Simulation summary

A (101) slab of ZnNb4Si [P4/mcc] (film thickness 7.8 Å) was studied in DFT (r2SCAN), where its workfunction equals 4.02 eV.